Computed values

Q: What does r2SCAN with spin–orbit coupling give for spinel Al₅CuS₈?
A: The valence spin splitting is 13 meV and the conduction spin splitting is 0.00 meV.